compound	symmetry	method	Zr quadrupolar coupling magnitude [MHz]	highest NQR transition frequency for Zr [MHz]
Ca2ZrS4 (calcium zirconium sulfide)	Pbam, #55	r2SCAN meta-GGA	27.1	7.97